Computed values

With PBEsol+DMFT, we obtain for cubic SiTi₃ (Pm-3n) an electronic specific heat coefficient of 17.348 mJ/(mol K²).